{"compound": "trigonal Mg3Nb6O11", "space_group": "P-3m1", "method": "Boltzmann equation in the hybrid HSE06", "coherence fraction κ_C/κ_L at 300 K (HSE06, BTE) [%]": 1.74, "highest-to-lowest directional ratio of lattice thermal conductivity κ_l at 300 K obtained by solving the BTE with HSE06": 1.22, "min. principal κ_L (300 K, BTE, HSE06) [W m⁻¹ K⁻¹]": 17.13, "average phonon linewidth-to-frequency ratio at 300 K from the Boltzmann transport equation with HSE06 [%]": 0.73, "average lattice thermal conductivity at 300 K (HSE06) [W m⁻¹ K⁻¹]": 19.7}
{"compound": "monoclinic Ca2V3O8", "space_group": "C2/m", "method": "Boltzmann equation in the hybrid HSE06", "coherence fraction κ_C/κ_L at 300 K (HSE06, BTE) [%]": 12.50, "mean relative phonon linewidth at 300 K (HSE06) [%]": 4.2}